Calculated properties

With DFT-r2SCAN, we obtain for CrVAsO6 (P42nm) a volume of the conventional unit cell of 171.7 Å³ and a number of atoms in the cell of 18.
With DFT-PBEsol, we obtain for tetragonal Al2 As1 P1 (P-4m2) a volume of the conventional unit cell (8 atoms) of 172.9 Å³.
With PBE+D3(BJ), we obtain for Mo2SeTe3 (Pm) a volume of the conventional unit cell of 278.2 Å³ and a number of formula units Z of 2.
With r2SCAN+rVV10, we obtain for monoclinic C12H8N4S4Zn (C2/c) a volume of the conventional unit cell (Z = 4) of 1578 Å³.
Calculations on orthorhombic Ge1 Te2 (Fdd2) with DFT-r2SCAN yield a volume of the conventional unit cell of 2753 Å³ and a number of atoms in the cell of 72.
With PBE+D3(BJ), we obtain for tetragonal Ca1 F8 Mg1 Sr2 (I4/mmm) a volume of the conventional unit cell (Z = 2) of 345.5 Å³ and a volume per atom of 14.40 Å³.
Calculations on TmNi2B2C (I4/mmm) with DFT-r2SCAN yield a volume of the conventional unit cell of 125.9 Å³ and a number of formula units Z of 2.
With MACE-MPA-0+D3(BJ) (machine-learned potential), we obtain for LiBaSr3Bi3O12 (R-3m) a volume of the conventional unit cell (hexagonal axes) of 894.6 Å³ and a number of formula units Z of 3.
With MACE-MPA-0 (machine-learned potential), we obtain for orthorhombic Fe1 Mn1 Ni3 Pd3 (Amm2) a volume of the conventional unit cell (16 atoms) of 212.4 Å³.
With DFT-r2SCAN, we obtain for tetragonal Li2 O4 Sc1 Y1 (P4_122) a volume of the conventional unit cell (Z = 4) of 363.5 Å³.
With DFT-r2SCAN, we obtain for MgIn2Ga (P63/mmc) a volume of the conventional unit cell (8 atoms) of 192.6 Å³.
Calculations on tetragonal Au1 Os1 Ru1 Sc3 (I4/mmm) with PET-OMAD-S (machine-learned potential) yield a volume of the conventional unit cell (24 atoms) of 403.6 Å³.